Computed values

Q: What does r2SCAN give for Pr₃WO₆Cl₃ (space group P6₃/m)?
A: The electron density of states mass is 8.6 m_e, the effective density of conduction states at 300 K is 6.3e+20 per cm³, the distance to the next conduction band is 0.00 eV, the hole mass is 2.2 m_e, the hole density of states mass is 6.5 m_e and the effective density of valence states at 300 K is 4.1e+20 per cm³.

Q: What does r2SCAN give for Ba₃CuTi₂O₈ (space group C2/m)?
A: The electron density of states mass is 20 m_e, the effective density of conduction states at 300 K is 2.2e+21 per cm³, the distance to the next conduction band of its spin is 2.88 eV, the distance to the conduction bottom of the other spin is 2.85 eV, the hole density of states mass is 20 m_e and the effective density of valence states at 300 K is 2.3e+21 per cm³.

Q: What does r2SCAN give for CaPt₃O₆ (space group Cmmm)?
A: The electron density of states mass is 3.0 m_e, the effective density of conduction states at 300 K is 1.3e+20 per cm³, the distance to the next conduction band is 0.16 eV, the hole mass is 0.89 m_e, the hole density of states mass is 5.3 m_e and the effective density of valence states at 300 K is 3.1e+20 per cm³.

Task: estimate the r2SCAN result for CuZnP2O7 (space group P-1).
Answer: electron density of states mass 16 m_e, effective density of conduction states at 300 K 1.5e+21 per cm³, distance to the next conduction band of its spin 0.02 eV, hole mass 7.9 m_e, hole density of states mass 7.1 m_e and effective density of valence states at 300 K 4.7e+20 per cm³

Task: estimate the r²SCAN+rVV10 result for Rb₂PbI₂F₂ (space group I4/mmm).
Answer: electron density of states mass 1.3 m_e, effective density of conduction states at 300 K 3.5e+19 per cm³, distance to the next conduction band 0.00 eV, hole mass 1.9 m_e, hole density of states mass 3.0 m_e and effective density of valence states at 300 K 1.3e+20 per cm³

Task: estimate the r²SCAN+rVV10 result for RbAg₂SbS₄ (space group P3₂21).
Answer: electron density of states mass 0.23 m_e, effective density of conduction states at 300 K 2.7e+18 per cm³, distance to the next conduction band 0.65 eV, hole mass 0.61 m_e, hole density of states mass 0.57 m_e and effective density of valence states at 300 K 1.1e+19 per cm³

Task: estimate the r²SCAN+rVV10 result for Ca2Ga2Se2S3 (space group P-3m1).
Answer: electron density of states mass 0.21 m_e, effective density of conduction states at 300 K 2.5e+18 per cm³, distance to the next conduction band 0.47 eV, hole mass 1.4 m_e, hole density of states mass 2.6 m_e and effective density of valence states at 300 K 1.1e+20 per cm³

Task: estimate the r2SCAN result for Be2GeCl6 (space group C2/c).
Answer: electron density of states mass 1.8 m_e, effective density of conduction states at 300 K 6.3e+19 per cm³, distance to the next conduction band 0.34 eV, hole mass 2.0 m_e, hole density of states mass 2.6 m_e and effective density of valence states at 300 K 1.1e+20 per cm³